Calculated properties

compound, space group, method, result
ScRh₃Tl₂, "P3̄m1, no. 164", r2SCAN meta-GGA, unit cell volume 102.4 Å³; number of atoms in the cell 6; volume per atom 17.06 Å³
tetragonal zircon BiVO₄, -, DFT-LDA, unit cell volume 329.2 Å³; number of atoms in the cell 24
TaTi5Pt2, P-4m2, HSE06 hybrid DFT, unit cell volume 127.7 Å³; number of atoms in the cell 8
LiIr₂Ge, "Fm3̄m, no. 225", r2SCAN meta-GGA, unit cell volume (16 atoms) 204.2 Å³
CoIn₂SiO₆, "R3, no. 146", CHGNet 0.3.0 (machine-learned potential), "unit cell volume (hexagonal axes, Z = 3) 329.4 Å³; volume per atom 10.98 Å³"
IrRu2, Immm, HSE06 hybrid DFT, unit cell volume 80.86 Å³; number of formula units Z 2
Ba₃Y₂F₁₂, "P4/mbm, no. 127", r2SCAN meta-GGA, unit cell volume (34 atoms) 533.1 Å³
PdGe₃P₄, "I4̄2m, no. 121", SevenNet-l3i5 (machine-learned potential), unit cell volume 332.8 Å³; number of formula units Z 2
YSc2Rh3, P4/mmm, DFT-LDA, unit cell volume 100.6 Å³; number of formula units Z 1; volume per atom 16.76 Å³
AlOCl, "Pmmn, no. 59", SCAN, unit cell volume (Z = 2) 90.54 Å³
Mg₃Pd₇P₂, "Cmmm, no. 65", r2SCAN meta-GGA, unit cell volume (Z = 2) 391.0 Å³
ZrFeZn₅, "P4/mmm, no. 123", r2SCAN meta-GGA, unit cell volume (7 atoms) 113.0 Å³; volume per atom 16.14 Å³